AlCo4Mn in Cmmm by r²SCAN -> D(EF) 0.47 per eV per atom
Co4MnSc in F-43m by r²SCAN -> D(EF) 1.04 per eV per atom
Bi2PbTi3 in P-6m2 by r²SCAN -> D(EF) 0.76 per eV per atom